Formula & Symmetry & Method & Cell volume V (22 atoms) [Å³] & Volume per atom [Å³] \\
\hline
AlGa$_2$Ni$_8$ & Immm, no. 71 & DFT (r2SCAN) & 257.6 & 11.71 \\